Computed values

r2SCAN meta-GGA run on SrAs2O6 (No. 193) (remark: without LO-TO splitting) finished: maximum zone-center phonon frequency (no LO-TO splitting) = 779 cm-1
r2SCAN meta-GGA run on ScMg2Rh3 (P-3m1) (remark: metallic, and in good metals electrons carry most of the heat) finished: electronic thermal conductivity LσT at room temperature (Wiedemann–Franz) = 170 W/m-K, ratio of bulk modulus to shear modulus = 2.08, compressional wave velocity = 5.54 km s⁻¹, S-wave velocity VS = 3.00 km s⁻¹, mean acoustic wave velocity = 3.35 km s⁻¹, Debye temperature (ΘD) = 401 K, κ_min = 1.0 W/m-K
r2SCAN+rVV10 run on Cd3ClF5 (No. 10) finished: atomic volume = 14.6 Å³/atom
DFT (PBEsol) run on Cd2ZnS2Se (No. 156), under an applied pressure of 3 GPa finished: hole effective mass mh* harmonically averaged over directions = 0.265 mₑ
r2SCAN with spin–orbit coupling run on CsCN5 (No. 14) finished: VB spin splitting = 0.00 meV, valence-band linear Rashba/Dresselhaus spin-splitting coefficient = 0.00 eV Å, conduction-electron spin splitting = 0.00 meV, coefficient α of the linear-in-k spin splitting in the conduction band = 0.00 eV Å
r2SCAN+U run on Ce4ThO9 (I-4) finished: average net Bader charge per Ce atom = 2.29 e, average net Bader charge per Th atom = 2.76 e, average net Bader charge per O atom = -1.33 e
HISS run on C4H5BrN2O (No. 2), under an applied pressure of 1 GPa finished: theoretical energy band gap = 5.46 eV
r2SCAN meta-GGA run on α-B6O finished: hole effective mass in the ab plane = 0.68 mₑ, hole effective mass along c = 0.38 mₑ
HSE06 hybrid DFT run on α-Al2O3 (No. 167), hydrogen interstitial neighboring an aluminum vacancy (remark: the host may rearrange around v_Al–H_i(-4); v_Al–H_i(-4) may not be converged) finished: M_tot (q = -4) = 0 μ_B
r2SCAN+rVV10 run on La2SnBi5 (No. 65) finished: Drude plasma frequency = 5.73 eV, Fermi-surface rms average of vF = 8.43 ×10⁵ m/s, ρ0λ product = 13.4 ×10⁻¹⁶ Ω m², smallest principal plasma frequency = 5.65 eV, maximum plasma frequency = 5.77 eV, product of resistivity and electron mean free path along the most favourable axis = 13.3 ×10⁻¹⁶ Ω m²
r2SCAN meta-GGA run on Ru3Pt5 (No. 123) finished: mean interband ε″ (800–2500 nm) = 90
r2SCAN+U run on Ruddlesden-Popper Sr4Fe3O10 finished: Fermi-level DOS projected onto Sr 4d orbitals (per eV per Sr atom) = 0.004, Fermi-level DOS projected onto Fe 3d orbitals (per eV per Fe atom) = 0.13, Fermi-level DOS projected onto O 2p orbitals (per eV per O atom) = 0.13